| formula | space group | system | method | result |
|---|---|---|---|---|
| Ca1 Co1 Hf2 N4 | Cmcm, orthorhombic | - | DFT-r2SCAN | electron density of states mass 2.1 m_e; effective density of conduction states at 300 K 7.4e+19 per cm³; distance to the next conduction band of its spin 0.00 eV; hole mass 2.3 m_e; hole density of states mass 3.0 m_e; effective density of valence states at 300 K 1.3e+20 per cm³ |
| Ba2 C4 N2 Sr1 | P21/c, monoclinic | temperature: 900, bands: hse06, carriers: electrons, doping: 19 | strained cells' stresses (r2SCAN) | longitudinal modulus, as AMSET was given it 92 GPa |